Simulation summary

- (010)-oriented orthorhombic AgGaS₂ surface, outermost layer S, subsurface AgGa: r2SCAN meta-GGA specific surface energy 0.42 J m-2